{"compound": "PuVO3", "space_group": "P2_1/c", "method": "r2SCAN+U", "cell volume (20 atoms) [Å³]": 236.6}
{"compound": "ilmenite-type sodium manganese trichloride", "method": "r2SCAN+rVV10", "cell volume (hexagonal axes, 30 atoms) [Å³]": 680.6, "volume per atom [Å³]": 22.69}